Simulation summary

SrMgIn$_{6}$ (space group Amm2, #38) by DFT-r2SCAN => interband ε2 (0.5 eV) 135, interband ε2 (0.75 eV) 82, interband ε2 (1 eV) 66, interband ε2 (1.25 eV) 47, interband ε2 (1.5 eV) 35, interband ε2 (2 eV) 20
Ca2La6YNi3N9 (space group C2/m), double counting: fixed, bands: pbesol, kelvin: 600 by PBEsol+DMFT at 600 K with a fixed double counting => magnetic ions' share of the states at the poorer edge of the gap by DMFT, taken as 0 if there is no gap or a wide band sets it 0.00 %
BaAg2MgV2O8 (space group P-3), (0001) surface, ending in half a plane of Ba over O by DFT-r2SCAN => empty surface states below conduction bottom 0.24 eV, tensile surface stress averaged over directions 0.6 N/m
TlHgAuS$_{2}$ (space group P2/c, #13) by r2SCAN+rVV10 => electron mass (at 6° from [101]) 0.29 m_e, electron mass (at 5° from [10−1]) 0.35 m_e, electron mass (along b) 0.38 m_e
AgCl (100)/Ba$_{3}$MgNb$_{2}$O$_{9}$ (01$\bar{1}$1) stack by r2SCAN+rVV10 => work of separation 1.08 J/m², shortest distance across 2.49 Å, interface dipole 0.893 eV
a-LaO (atomic ratio La:O = 40:60), tin on the lanthanum site by DFT-HSE06 (remark: this method failed its lab check; a learned potential made the glass) => standard deviation over sites of the transition level above valence band (+1/0) 0.37 eV, standard deviation over sites of the transition level above valence band (0/-1) 0.29 eV, standard deviation over sites of the transition level above valence band (+1/-1) 0.30 eV
Ge by DFT-r2SCAN => rms displacement along one axis at 298 K (Ge) 0.085 Å
Ga$_{5}$Sb$_{4}$P (space group I$\bar{4}$, #82), temperature: 300 by Boltzmann equation in PET-MAD, on a structure that the potential relaxed and DFT didn't => share of the lattice thermal conductivity that is tunnelling between modes at 300 K by the Boltzmann equation in a learned potential 0.34 %, share of the heat-carrying phonons' scattering that is by four-phonon collisions at 300 K by the Boltzmann equation in a learned potential 10.0 %, free path beyond which half of the heat is carried at 300 K by the Boltzmann equation in a learned potential 392.9 nm, lattice thermal conductivity along a at 300 K by the Boltzmann equation in a learned potential 19.11 W/(m K), lattice thermal conductivity along b at 300 K by the Boltzmann equation in a learned potential 19.11 W/(m K), lattice thermal conductivity along c at 300 K by the Boltzmann equation in a learned potential 18.28 W/(m K)
CrPt$_{5}$P (space group P4/mmm, #123) by OFR2 => density of states within about 0.2 eV of the Fermi level 0.735 states/eV per atom, spin polarisation near the Fermi level 78.17 %, largest spin moment on one atom 3.176 μB
Li3Ba2CdBi4 (space group P-4m2) by r2SCAN+rVV10 => states at Fermi level with spin-orbit coupling 0.10 per eV per atom
NbAu3Zn2 (space group P4/mmm) by DFT-r2SCAN => formation energy -0.21 eV per atom
CaCu$_{2}$Se$_{2}$ (space group P$\bar{3}$m1, #164) by DFT-r2SCAN => density 5.534 g/cm³, mean distance to the nearest neighbour 2.573 Å, lattice constant a 4.077 Å, lattice constant c 6.778 Å, mean distance from the Cu site to its 7 nearest neighbours 2.659 Å